DFT results

Calculations on a sheet of Mo2ZrO8 (+3.2% uniaxial strain in its plane, at right angles to a shortest lattice vector) with r2SCAN meta-GGA yield an ionisation energy of 9.16 eV. With DFT (PBEsol), we obtain for ordered Si0.5Sn0.5(1 0 0) surface (Imm2) (4.2 Å film, hydrogen-capped) a surface ionisation energy of 4.92 eV. With PBE+D3(BJ), we obtain for a sheet of Ga4TeSe3 (remark: doubtful) an ionisation energy of 5.57 eV. Calculations on a sheet of GeTiO3 (R-3) (2 layers) with rev-vdW-DF2 yield a surface ionisation energy of 5.55 eV.